Simulation summary

DFT-r2SCAN gives Ba3SrC8 in C2 an average electron effective mass of 0.55 mₑ.

DFT-HSE06 gives the (0001) beta-GaS surface in No. 194 (terminated by S over Ga, from the bulk band edges) a conduction band minimum below the vacuum level of 3.68 eV.

DFT-r2SCAN gives Zr2VAl3 in R-3m (-1.2% uniaxial strain along [0001]) a lowest q = 0 optical phonon frequency ν_opt (minus sign if imaginary) of 142.9 cm^-1.

DFT-r2SCAN predicts that FePtAl in No. 63 has a Fermi-level density of states of 0.37 per eV per atom.

DFT-PBEsol gives CuAl2SeTe3 in No. 1 a lowest q = 0 optical phonon frequency ν_opt (minus sign if imaginary) of 57.01 cm^-1.

DFT-HSE06 predicts that Ra4SeS3 in No. 65 has a calculated lowest direct bandgap of 3.19 eV, a calculated band-gap energy (incl. SOC) of 2.98 eV and a calculated direct band gap with SOC of 2.98 eV.

HSE03 predicts that the (100) CaAuZn3 surface in No. 107 (8.1 Å film) has a calculated bandgap energy of 0.00 eV.

r2SCAN+SOC predicts that BaRhSbO6 in No. 149 has an anisotropy constant K of -5.61 MJ/m³ and a MAE of -4.9 meV per magnetic atom.

rVV10 predicts that a 2D form of CrS2 in No. 160 (4 layers) (remark: doubtful) has a conduction band minimum below the vacuum level of 5.30 eV.

DFT-r2SCAN predicts that DyPdPb in No. 189 has a √⟨u²⟩ per Cartesian component for Dy at 298 K of 0.092 Å, a √⟨u²⟩ per Cartesian component for Pd at 298 K of 0.107 Å and a √⟨u²⟩ per Cartesian component for Pb at 298 K of 0.088 Å.

DFT-r2SCAN gives CuB2S4O16 in P-1 (at 300 K) a cubic anharmonic force as a percentage of the harmonic force at classical thermal displacements of 13.

r2SCAN+rVV10 gives glassy ITZO (In:Sn:Zn = 37:36:27) (remark: a learned potential made the glass; this method failed its lab check; its conductivities tend to be low) an Allen–Feldman (AF) thermal conductivity at T = 300 K of 0.814 W/m·K and a thermal diffusivity κ/(ρc) at 300 K of 0.319 mm²/s.